Computed values

- Li2CaSiSe4 (space group I-42m): G0W0 from r2SCAN (with r2SCAN's spin-orbit coupling added) theoretical Eg^dir (G0W0+SOC) 3.60 eV, theoretical Eg,dir − Eg (G0W0+SOC) 0.00 eV
- Zr2Ti2N3 (space group R-3m): DFT-r2SCAN heat of formation -1.70 eV per atom
- Gd2HfN3 (space group P-3m1): DFT-r2SCAN total DOS at the Fermi energy calculated with SOC 0.18 per eV per atom
- KInO2 (space group R-3m): DFT-r2SCAN mean atomic volume 14.5 Å3/atom
- LiGeNO (space group R3m): DFT (LDA) CBM effective mass 0.27 m₀
- potassium difluoroiodate (space group Pca2_1): DFT-r2SCAN (remark: signs depend on the cell's orientation) piezoelectric coefficient e15 0.13 C/m², piezoelectric coefficient e24 0.14 C/m², piezoelectric coefficient e31 0.01 C/m², piezoelectric coefficient e32 0.18 C/m², piezoelectric coefficient e33 0.56 C/m²
- La2GeSi3 (space group Imm2): DFT-r2SCAN shear modulus G 32.6 GPa, Young's modulus E 85.9 GPa, Poisson ratio 0.32, ρ 5.38 g/cm³, bulk modulus under hydrostatic loading 76.9 GPa, universal anisotropy 0.41
- B3 BeTe(110)/cubic CrN(100) interface: r2SCAN+rVV10 with HSE06 band edges barrier height for holes going from BeTe to CrN -0.76 eV, barrier height for electrons going from CrN to BeTe 0.01 eV
- (100)-oriented YIrGa surface (space group Pnma), Y-terminated, with Ga beneath: DFT-r2SCAN out-of-plane displacement of outer yttrium atoms (positive away from the slab centre) -0.21 Å
- Ba3MgO4 (space group Pmmm): DFT-PBEsol mean atomic volume 18.3 Å3/atom
- Ga2SiTe (space group I-42d): DFT-PBEsol (remark: without LO-TO splitting) highest optical phonon frequency at Γ 401 cm-1
- MgS/ZnSe, pseudomorphic on GaAs(001): HSE06 with spin–orbit coupling barrier height for electrons going from MgS to ZnSe -0.578 eV, barrier height for holes going from MgS to ZnSe -1.64 eV, theoretical band gap Eg of MgS 4.53 eV, theoretical band gap Eg of ZnSe 2.32 eV